Simulation summary

## Rh4As4Te3S (space group Cm)
MACE-MPA-0 (machine-learned potential) results
volume of the conventional unit cell: 482.3 Å³
number of formula units Z: 2

## NbMoW4CN5 (space group Pm)
HSEsol results
conventional cell volume: 120.0 Å³
number of atoms in the cell: 12

## TlPbGeO3F (space group P-6m2)
DFT (r2SCAN) results
cell volume (7 atoms): 138.6 Å³

## trigonal Sn2SiSSe5 (space group P3m1)
rev-vdW-DF2 results
conventional cell volume: 221.1 Å³
number of atoms in the cell: 9